{"formula": "CsRbNa₄P₂", "sg": "Pmm2", "xc": "SevenNet-0 (machine-learned potential)", "remark": "doubtful: it relaxed to a cell whose proportions differ from the given one's by over 8%", "unit-cell volume [Å³]": 256.7, "number of formula units Z": 1, "volume per atom [Å³]": 32.08}